{"formula": "U4FeGa12", "sg": "Im-3m", "xc": "r2SCAN meta-GGA", "remark": "without LO-TO splitting", "highest phonon wavenumber at q = 0 (without LO–TO splitting) [cm-1]": 247}
{"formula": "IrPtNi2Ge2", "sg": "P4mm", "xc": "GGA-PBEsol", "remark": "without LO-TO splitting", "highest phonon wavenumber at q = 0 (without LO–TO splitting) [cm-1]": 291}
{"formula": "CB4Cl6O", "sg": "R3m", "xc": "r2SCAN+D3(BJ)", "remark": "without LO-TO splitting", "highest phonon wavenumber at q = 0 (without LO–TO splitting) [cm-1]": 2195}
{"formula": "Rb2VCl3F", "sg": "Immm", "case": "+2.4% uniaxial strain along [001]", "xc": "HSE06 hybrid DFT", "remark": "not the ground state; without LO-TO splitting", "highest phonon wavenumber at q = 0 (without LO–TO splitting) [cm-1]": 349}
{"formula": "AuInO2", "sg": "R-3m", "xc": "HSE06 hybrid DFT", "remark": "without LO-TO splitting", "highest phonon wavenumber at q = 0 (without LO–TO splitting) [cm-1]": 654}
{"formula": "Mg2SCl2", "sg": "R-3m", "xc": "r2SCAN+D3(BJ)", "remark": "without LO-TO splitting", "highest phonon wavenumber at q = 0 (without LO–TO splitting) [cm-1]": 393}
{"formula": "beryllium diphosphide", "sg": "C2/c", "xc": "r2SCAN meta-GGA", "remark": "without LO-TO splitting", "highest phonon wavenumber at q = 0 (without LO–TO splitting) [cm-1]": 665}
{"formula": "Hf4AgN2S", "sg": "P-6m2", "xc": "PET-OMat-S (machine-learned potential)", "remark": "without LO-TO splitting", "highest phonon wavenumber at q = 0 (without LO–TO splitting) [cm-1]": 523}
{"formula": "Ca3Y", "sg": "Pm-3m", "xc": "WC", "remark": "without LO-TO splitting", "highest phonon wavenumber at q = 0 (without LO–TO splitting) [cm-1]": 185}
{"formula": "CsK2AsO4", "sg": "I-42m", "case": "at 10 GPa", "xc": "r2SCAN+D4", "remark": "without LO-TO splitting", "highest phonon wavenumber at q = 0 (without LO–TO splitting) [cm-1]": 844}
{"formula": "NbV2In3", "sg": "C2/m", "xc": "PET-OMAD-S (machine-learned potential)", "remark": "without LO-TO splitting", "highest phonon wavenumber at q = 0 (without LO–TO splitting) [cm-1]": 236}
{"formula": "β1-Cu3Al", "sg": "Fm-3m", "case": "+1% uniaxial strain along [001]", "xc": "EAM (force field)", "remark": "without LO-TO splitting", "highest phonon wavenumber at q = 0 (without LO–TO splitting) [cm-1]": 268}
{"formula": "LaNi3Zn2", "sg": "Cmmm", "xc": "GGA-PBEsol", "remark": "without LO-TO splitting", "highest phonon wavenumber at q = 0 (without LO–TO splitting) [cm-1]": 273}
{"formula": "Cs2Na2HgAs2", "sg": "R-3m", "xc": "HSE06 hybrid DFT", "remark": "without LO-TO splitting", "highest phonon wavenumber at q = 0 (without LO–TO splitting) [cm-1]": 237}
{"formula": "InGa3Al2Sb6", "sg": "Pmm2", "xc": "GGA-PBEsol", "remark": "without LO-TO splitting", "highest phonon wavenumber at q = 0 (without LO–TO splitting) [cm-1]": 320}
{"formula": "VPd2Pt", "sg": "P4/mmm", "case": "-2.4% biaxial strain in the (100) plane, other dimensions held", "xc": "SevenNet-l3i5 (machine-learned potential)", "remark": "without LO-TO splitting", "highest phonon wavenumber at q = 0 (without LO–TO splitting) [cm-1]": 243}
{"formula": "Ba2SnTe2S2", "sg": "P21/m", "xc": "r2SCAN+rVV10", "remark": "without LO-TO splitting", "highest phonon wavenumber at q = 0 (without LO–TO splitting) [cm-1]": 353}
{"formula": "Ga2CrS4", "sg": "P-1", "xc": "r2SCAN+rVV10", "remark": "without LO-TO splitting", "highest phonon wavenumber at q = 0 (without LO–TO splitting) [cm-1]": 415}
{"formula": "In2Au3Sb5", "sg": "R3m", "xc": "PET-MAD-S 1.6 (machine-learned potential)", "remark": "without LO-TO splitting", "highest phonon wavenumber at q = 0 (without LO–TO splitting) [cm-1]": 169}
{"formula": "ramsdellite-type titania", "xc": "r2SCAN meta-GGA", "remark": "without LO-TO splitting", "highest phonon wavenumber at q = 0 (without LO–TO splitting) [cm-1]": 864, "experimental value": "TiO2 (rutile, P42/mnm): highest zone-centre phonon 826 cm⁻¹ (B2g, highest Raman-active mode)"}
{"formula": "Pd2CuSn", "sg": "P4/mmm", "case": "at 4 GPa", "xc": "optB88-vdW", "remark": "without LO-TO splitting", "highest phonon wavenumber at q = 0 (without LO–TO splitting) [cm-1]": 195}
{"formula": "TaPtCuZn", "sg": "F-43m", "xc": "HSE06 hybrid DFT", "remark": "without LO-TO splitting", "highest phonon wavenumber at q = 0 (without LO–TO splitting) [cm-1]": 178}
{"formula": "NaZnSH", "sg": "R-3m", "case": "on the lattice of NaZnSeH", "xc": "r2SCAN meta-GGA", "remark": "without LO-TO splitting", "highest phonon wavenumber at q = 0 (without LO–TO splitting) [cm-1]": 1612}
{"formula": "Pt4Pd6LiAu", "sg": "I4/mmm", "xc": "MACE-MPA-0 (machine-learned potential)", "remark": "without LO-TO splitting", "highest phonon wavenumber at q = 0 (without LO–TO splitting) [cm-1]": 300}